DFT results

We ran PBE+D3(BJ) on Hf4S2Se3Te3 in P3m1 and found that its unit cell volume is 301.8 Å³, its number of formula units Z is 1 and its volume per atom is 25.15 Å³.
When Tl3B2Cl9 in No. 2 is calculated with r2SCAN+rVV10, the conventional cell volume is 749.8 Å³ and the number of atoms in the cell is 28.
When Sc2PdAl3 in No. 166 is calculated with r2SCAN+D3(BJ), the unit cell volume (hexagonal axes, 18 atoms) is 308.8 Å³ and the volume per atom is 17.15 Å³.
When LiAuAl2 in No. 225 is calculated with DFT-r2SCAN, the cell volume V is 238.2 Å³ and the number of formula units Z is 4.
When Li3FeF6 in No. 12 is calculated with DFT-r2SCAN, the unit-cell volume (Z = 2) is 201.0 Å³.
When MgZnSe2 in No. 156 is calculated with DFT-PBEsol, the unit cell volume is 97.02 Å³, the number of formula units Z is 1 and the volume per atom is 24.26 Å³.
We ran r2SCAN+rVV10 on BaCa2LaAu in No. 123 and found that its unit cell volume is 204.4 Å³ and its number of atoms in the cell is 5.
When Rh2MnAl in Fm-3m is calculated with DFT-r2SCAN, the conventional cell volume (16 atoms) is 217.4 Å³.
We ran DFT-r2SCAN on KZr2BO2 in No. 164 and found that its cell volume V (Z = 1) is 87.30 Å³.
When Pb4SbBr5 in No. 12 is calculated with DFT-r2SCAN, the volume of the conventional unit cell (Z = 2) is 742.5 Å³ and the volume per atom is 37.12 Å³.
When AuAlO2 in R-3m is calculated with DFT-PBE, the unit cell volume (hexagonal axes, Z = 3) is 135.5 Å³.
We ran BEEF-vdW on Ga2TeSe in No. 166 and found that its unit cell volume (hexagonal axes) is 293.0 Å³ and its number of formula units Z is 3.
When ZnMnTeO6 in No. 149 is calculated with r2SCAN+U, the unit cell volume is 96.57 Å³, the number of atoms in the cell is 9 and the volume per atom is 10.73 Å³.
When CaB4O7 in No. 63 is calculated with SevenNet-0 (machine-learned potential), the volume of the unit cell (48 atoms) is 406.3 Å³.
We ran DFT-PBE on Sr2ZrTiO6 in No. 225 and found that its unit-cell volume is 534.1 Å³, its number of formula units Z is 4 and its volume per atom is 13.35 Å³.
We ran SevenNet-l3i5 (machine-learned potential) on SiGeP2O in No. 4 and found that its conventional cell volume (10 atoms) is 183.0 Å³.